Q: What does PBEsol give for tetragonal PtCo3Al4 [P4/mmm]?
A: The volume of the conventional unit cell (Z = 1) is 96.17 Å³.